Task: estimate the r2SCAN+rVV10 result for monoclinic MnN2Cl2 (space group C2/m, monoclinic).
Answer: calculated E_g (direct) 3.36 eV

Task: estimate the DFT-HSE06 result for trigonal PbSnTeO6 (space group P-31c, trigonal).
Answer: calculated E_g (direct) 3.64 eV, calculated E_g (with SOC) 3.12 eV and calculated E_g^dir (with SOC) 3.52 eV

Q: What does DFT-HSE06 give for Li4TlSbO6 (space group C2)?
A: The calculated E_g (direct) is 3.83 eV, the calculated E_g (with SOC) is 3.64 eV and the calculated E_g^dir (with SOC) is 3.81 eV.

Q: What does DFT-HSE06 give for trigonal Pu2H2I3Br (space group P3m1, trigonal)?
A: The calculated E_g (direct) is 2.90 eV.

Task: estimate the DFT-HSE06 result for CaAl2Sb2O7 (space group R32).
Answer: calculated E_g (direct) 4.65 eV, calculated E_g (with SOC) 4.30 eV and calculated E_g^dir (with SOC) 4.63 eV

Task: estimate the DFT-HSE06 result for monoclinic Ca3Al2O6 (space group P21, monoclinic).
Answer: calculated E_g (direct) 5.84 eV

Q: What does DFT-HSE06 give for orthorhombic Ba2ZrOSe3 (space group Immm, orthorhombic)?
A: The calculated E_g (direct) is 1.71 eV and the calculated E_g (with SOC) is 1.66 eV.

Q: What does DFT-HSE06 give for monoclinic Sn2P2Se6 (space group P21/c, monoclinic)?
A: The calculated E_g (direct) is 1.88 eV, the calculated E_g (with SOC) is 1.68 eV and the calculated E_g^dir (with SOC) is 1.85 eV.
As measured, Sn2P2Se6 (P21/c) has a band gap of 1.73 eV (single crystal).

Task: estimate the DFT-HSE06 result for rhombohedral Y2SiBr2 (space group R-3m, rhombohedral).
Answer: calculated E_g (direct) 0.88 eV and calculated E_g (with SOC) 0.39 eV

Q: What does DFT-HSE06 give for monoclinic Sr2CaAl2P4 (space group C2/m, monoclinic)?
A: The calculated E_g (direct) is 1.12 eV and the calculated E_g (with SOC) is 1.02 eV.

Task: estimate the r2SCAN+U+rVV10 result for monoclinic Ca2MnBr6 (space group C2/m, monoclinic).
Answer: calculated E_g (direct) 4.04 eV

Q: What does DFT-HSE06 give for double perovskite Sr2LuTaO6?
A: The calculated E_g (direct) is 5.49 eV, the calculated E_g (with SOC) is 5.37 eV and the calculated E_g^dir (with SOC) is 5.37 eV.

Task: estimate the r2SCANh result for MgGeAs2 (space group I-42d).
Answer: calculated E_g (direct) 1.72 eV, calculated E_g (with SOC) 1.66 eV, D_calc 4.19 g cm⁻³ and energy relative to competing phases 5 meV atom⁻¹

Task: estimate the GW (G0W0@HSE06) result for orthorhombic CrWO4 (space group Cmmm, orthorhombic).
Answer: calculated E_g (direct) 2.06 eV, magnitude of the valence-band-edge exchange splitting 2.52 eV, absolute energy difference between the majority- and minority-spin CBMs 0.65 eV, quasiparticle weight at the valence band maximum 0.78 and CBM quasiparticle weight Z 0.78

Q: What does r2SCAN+U give for triclinic RaLuFe4O7 (space group P1, triclinic)?
A: The calculated E_g (direct) is 1.64 eV and the calculated E_g (with SOC) is 1.56 eV.

Task: estimate the DFT-HSE06 result for KCaMoF6 (space group P-31c).
Answer: calculated E_g (direct) 4.57 eV

Q: What does DFT-HSE06 give for triclinic C5H22B11NSn (space group P-1, triclinic)?
A: The calculated E_g (direct) is 4.55 eV, the calculated E_g (with SOC) is 4.49 eV and the calculated E_g^dir (with SOC) is 4.51 eV.

Task: estimate the DFT-HSE06 result for tetragonal Sr5Bi2O2 (space group P4/mmm, tetragonal).
Answer: calculated E_g (direct) 1.19 eV, calculated E_g (with SOC) 0.63 eV, D_calc 5.67 g cm⁻³ and energy relative to competing phases 53 meV atom⁻¹

Task: estimate the DFT-HSE06 result for monoclinic Zn4FeSe5 (space group Cm, monoclinic).
Answer: calculated E_g (direct) 2.63 eV

Task: estimate the DFT-HSE06 result for monoclinic BaSr2OsO6(O2) (space group P2/m, monoclinic).
Answer: calculated E_g (direct) 1.22 eV, calculated E_g (with SOC) 1.10 eV and calculated E_g^dir (with SOC) 1.14 eV

Task: estimate the DFT-HSE06 result for Eu2ScSbO6 (space group Fm-3m).
Answer: calculated E_g (direct) 2.97 eV and calculated E_g (with SOC) 2.67 eV

Q: What does DFT-HSE06 give for RaSbO2Cl (space group Cmcm)?
A: The calculated E_g (direct) is 3.77 eV, the calculated E_g (with SOC) is 3.75 eV and the calculated E_g^dir (with SOC) is 3.75 eV.

Task: estimate the DFT-HSE06 result for orthorhombic RbH2Cl (space group Pmmn, orthorhombic).
Answer: calculated E_g (direct) 6.90 eV and calculated E_g (with SOC) 6.80 eV

Task: estimate the DFT-HSE06 result for RhPSe (space group P213).
Answer: calculated E_g (direct) 2.13 eV